DFT results

[r2SCAN+rVV10] LiZnScN2 in P3m1: volume of the unit cell = 50.60 Å³, number of formula units Z = 1
[r²SCAN] NaSnSb in P3m1: cell volume V = 96.33 Å³, number of formula units Z = 1
[HISS] HfZr3Ag2 in P4mm: volume of the conventional unit cell = 128.0 Å³, number of formula units Z = 1
[GGA-PBE] Be15Ta6Ni8 in Fm-3m: unit-cell volume = 1217 Å³, number of formula units Z = 4
[r2SCAN+U] K2USbO6 in Fm-3m: unit cell volume = 567.6 Å³, number of atoms in the cell = 40
[r²SCAN] CaMgZnAs2 in P3m1: conventional cell volume (Z = 1) = 109.8 Å³
[r²SCAN] SnSi7GeC in Cm: unit-cell volume = 385.2 Å³, number of atoms in the cell = 20
[r2SCAN+U] Y3Cu8MgO16 in P1: cell volume (Z = 1) = 296.8 Å³
[GGA-PBEsol] MgZn2S3 in Cmc21: unit cell volume (24 atoms) = 486.6 Å³, volume per atom = 20.27 Å³
[r2SCAN+D3(BJ)-ATM] C2N4O4S3 in C2/c: cell volume (52 atoms) = 783.1 Å³
[optB88-vdW] IrPdSi2 in Pmn21: unit cell volume (8 atoms) = 119.2 Å³
[r²SCAN] Li3Bi in P63/mmc: volume of the unit cell = 166.8 Å³, number of formula units Z = 2
[r²SCAN] Pt4Ge in P4/nbm: volume of the unit cell (10 atoms) = 159.6 Å³
[GGA-PBEsol] SbAlPAs in Pmm2: volume of the conventional unit cell = 85.20 Å³, number of atoms in the cell = 4
[rSCAN] Na2AuCl in Fm-3m: unit cell volume (Z = 4) = 362.3 Å³, volume per atom = 22.64 Å³
[r²SCAN] YSc4InN6 in C2: unit-cell volume (24 atoms) = 291.5 Å³